Simulation summary

formula, space group, method, RPBE-calculated hydrogen adsorption energy ΔE_H* [eV]
CoNiAs2 (10-10) surface, "P-3m1, #164", RPBE, 0.05